First-principles data

Task: estimate the MS2 result for B1 AgF.
Answer: unit cell volume (Z = 4) 118.9 Å³ and volume per atom 14.86 Å³

Q: What does r2SCAN+U give for ReTi$_{8}$Ba$_{5}$O$_{23}$ (space group P1)?
A: The unit cell volume (Z = 1) is 454.7 Å³.

Task: estimate the HSE06+D3 result for cubic Laves phase V$_{2}$Hf.
Answer: unit cell volume 392.6 Å³ and number of formula units Z 8

Task: estimate the MACE-MPA-0 (machine-learned potential) result for K2LiMnF6 (space group Fm-3m).
Answer: unit cell volume 555.0 Å³ and number of atoms in the cell 40

Task: estimate the r2SCAN+D3(BJ) result for Zr$_{2}$HfSe$_{3}$Te$_{3}$ (space group P31m).
Answer: unit cell volume 253.6 Å³, number of atoms in the cell 9 and volume per atom 28.18 Å³

Q: What does r2SCAN+rVV10 give for GaSr$_{2}$GeN (space group P2$_{1}$/m)?
A: The unit cell volume (10 atoms) is 230.4 Å³.

Q: What does LDA give for Ag (space group Im-3m)?
A: The unit cell volume is 32.49 Å³ and the number of atoms in the cell is 2.

Task: estimate the PBEsol result for AgCoLa$_{2}$ (space group P2/m).
Answer: unit cell volume (4 atoms) 92.67 Å³